{"compound": "Sr10O25P6", "space_group": "No. 143", "method": "r²SCAN", "P–O nearest-neighbor distance [Å]": 1.54, "Sr–O nearest-neighbor distance [Å]": 2.35}
{"compound": "GaSb2Te2Cl4", "space_group": "No. 2", "method": "r2SCAN+rVV10", "Ga–Cl nearest-neighbor distance [Å]": 2.17, "Sb–Te nearest-neighbor distance [Å]": 2.82}
{"compound": "Be2MnF6 (beryllium manganese fluoride)", "space_group": "No. 15", "method": "r2SCAN+U", "Be–F nearest-neighbor distance [Å]": 1.52, "Mn–F nearest-neighbor distance [Å]": 2.03}
{"compound": "ZrPtZn intermetallic", "space_group": "No. 62", "method": "r²SCAN", "Pt–Zn nearest-neighbor distance [Å]": 2.57, "Zr–Pt nearest-neighbor distance [Å]": 2.68}